Simulation summary

Cu16HgZn7Ge8S32 (space group P-42m) was studied in r2SCANh, where its heat of formation equals -0.58 eV atom⁻¹. Tl₃P₁₁ (space group No. 8) was studied in DFT-r2SCAN, where its band gap Eg neglecting spin-orbit coupling (r2SCAN) equals 0.60 eV.